Computed values

scandium nickel manganese germanide (Sc₂Ni₃MnGe₄) (space group P4̄m2, No. 115); r2SCAN (remark: doubtful; another spin order may be lower); net moment per formula unit: 3.72 μB
Ba2SrHf2SnO9 (space group P-3m1); r2SCAN; total magnetic moment per formula unit: 0.00 μB
lanthanum palladium antimonide (LaPd₅Sb) (space group R3̄, No. 148); r2SCAN; total magnetic moment: 0.00 μB per formula unit
YAl3 (space group I4/mmm); r2SCAN; total spin moment: 0.00 μB per formula unit
LiScPtSn intermetallic (space group F4̄3m, No. 216); PBE; net moment m per formula unit: 0.00 μB
MnAg3 (space group P4/nmm); PBEsol (remark: other calculations of this phase find no net moment); net moment per formula unit: 3.31 μB
Mg₂Pd₄CdTl intermetallic (space group Pbam, No. 55); r2SCAN; magnetic moment per formula unit: 0.00 μB
SrCaRh (space group Pnma); PBE; net magnetisation: 0.00 μB per formula unit
zirconium telluride (Zr₂Te) (space group P4/nmm, No. 129); r²SCAN+rVV10; magnetic moment: 0.00 μB per formula unit
zinc nickel oxide (Zn₂NiO₃) (space group P3̄m1, No. 164); optB88-vdW; net magnetic moment: 0.00 μB/formula unit
BeZnSi₂As₄ (space group I4̄2m, No. 121); HSE06; net magnetic moment: 0.00 μB per formula unit
Heusler Co2MnGa (space group Fm-3m); rMS-RPBEl; total spin moment: 4.14 μB per formula unit
Rb3PbCu2F9 (space group P-3m1); r2SCAN; magnetic moment: 2.00 μB per formula unit
UFeS3 (space group Cmcm); EV93 (remark: another spin order may be lower); total spin moment: 2.00 μB/formula unit
barium platinum titanium oxide (Ba₂PtTiO₅) (space group Pmm2, No. 25); HSE06; net moment per formula unit: 0.00 μB
zinc tantalum sulfide (ZnTa₃S₆) (space group P6₃/mcm, No. 193); PBEsol; total magnetic moment per formula unit: 0.00 μB